According to hybrid DFT (HSE06), Ba4GaBi4 (P42/nmc) has a calculated bandgap energy of 0.00 eV.
According to DFT (r2SCAN), PuMnRbO6 (P312) has an electron effective mass mn* (density of states) of 9.4 m0, a 300 K effective density of conduction-band states NC of 7.2e+20 cm^-3, a CB1–CB2 separation within the CBM spin channel of 0.00 eV, an energy of the opposite-spin conduction band minimum above the CBM of 0.28 eV, a mh of 4.8 m0 and a valence band DOS mass of 4.6 m0.
According to r²SCAN+rVV10, Sr2CuAuSb2 (P-6m2) has a mean Bader charge on strontium atoms of 1.44 e, a mean Bader charge on copper atoms of -0.24 e, a mean Bader charge on gold atoms of -0.92 e and a mean Bader charge on antimony atoms of -0.86 e.
According to DFT (r2SCAN), Pt3Mg2Ge (P6_3/mmc) has a 5d orbital population per Pt atom (occupied states) of 9.1, a platinum 5d band centre (filled states only, Fermi level at zero) of -3.77 eV, a 4s orbital population per Ge atom (occupied states) of 1.6, a germanium 4s band centre (filled states only, Fermi level at zero) of -9.30 eV, a 4p orbital population per Ge atom (occupied states) of 3.1 and a germanium 4p band centre (filled states only, Fermi level at zero) of -4.68 eV.